Within DFT-r2SCAN, KTlCu2F6 (Fm-3m, #225) is found to have a ΔE_hull of 31 meV atom⁻¹, an atomization energy per atom of 3.72 eV per atom, a D(EF) of 0.20 per eV per atom, a bare electronic specific heat coefficient γ of 4.8 mJ/(mol K²), a density of 6.05 g/cm³ and a DFT+SOC formation energy of -2.099 eV per atom. Ta5Ru3 (Cmmm, #65) was studied in PBEsol+DMFT, where its Sommerfeld coefficient equals 11.080 mJ/(mol K²). Within DFT-r2SCAN, Y6AuIn5 (Cmmm) is found to have a ΔE_hull of 43 meV atom⁻¹, an atomization energy per atom of 3.99 eV per atom, a D(EF) of 0.68 per eV per atom, a bare electronic specific heat coefficient γ of 19.2 mJ/(mol K²), a density of 6.94 g/cm³ and a DFT+SOC formation energy of -0.647 eV per atom. Within DFT-r2SCAN, Fe2CoSi (P4mm) is found to have a ΔE_hull of 102 meV atom⁻¹, an atomization energy per atom of 4.91 eV per atom, a D(EF) of 0.28 per eV per atom, a bare electronic specific heat coefficient γ of 2.60 mJ/(mol K²) and a density of 7.53 g/cm³. Within r2SCAN, harmonic, beryllium fluoride (BeF2) (I41/a, #88) is found to have an ω_upper/ω_lower of the lowest phonon gap (r2SCAN, 1 if none) of 1.04, a zero-point vibrational energy (ZPVE) from the r2SCAN meta-GGA of 86.0 meV atom⁻¹ and a r2SCAN phonon entropy Sph(298 K) of 54.3 J/(mol K). When BeF2 (phase not stated) is measured, the standard entropy is 53.4 J/(mol K) (298 K). Within DFT-r2SCAN, YScCr2B8 (Pmc21) is found to have a ΔE_hull of 10 meV atom⁻¹, an atomization energy per atom of 6.10 eV per atom, a D(EF) of 0.04 per eV per atom, a bare electronic specific heat coefficient γ of 1.2 mJ/(mol K²) and a density of 4.77 g/cm³. CuAu8Zn2 (C2/m, #12) was studied in DFT-r2SCAN, where its ΔE_hull equals 21 meV atom⁻¹, its atomization energy per atom equals 3.21 eV per atom, its D(EF) equals 0.26 per eV per atom, its bare electronic specific heat coefficient γ equals 6.7 mJ/(mol K²), its density equals 16.29 g/cm³ and its DFT+SOC formation energy equals -0.106 eV per atom. Within DFT-r2SCAN, YbPtIn4 (Cmcm, #63) is found to have a ΔE_hull of 13 meV atom⁻¹, an atomization energy per atom of 3.48 eV per atom, a D(EF) of 0.46 per eV per atom, a bare electronic specific heat coefficient γ of 6.54 mJ/(mol K²), a density of 9.86 g/cm³ and a DFT+SOC formation energy of -0.591 eV per atom.